Ni2TbB2C (I4/mmm, tetragonal), (101)-oriented surface, terminated by a half layer of Tb over Ni / DFT-r2SCAN / shift of the outer Tb atoms toward the vacuum, relative to the slab midplane -0.21 Å
HgCd4SSe4 (R3m, rhombohedral), +1.6% biaxial strain in the (0001) plane / DFT (LDA) / elastic strain energy 3.930 meV atom⁻¹ / average in-plane normal stress (+ tensile, − compressive) 1.491 GPa
Ni4Ti4Ge7 (I4/mmm, tetragonal) / DFT-PBEsol / magnetization M 0.00 μ_B/atom
KLi2ReBr8 (P-1) / r²SCAN+rVV10 / minimum rhenium–bromine bond distance d_min 2.49 Å / minimum lithium–bromine bond distance d_min 2.54 Å / minimum potassium–bromine bond distance d_min 3.26 Å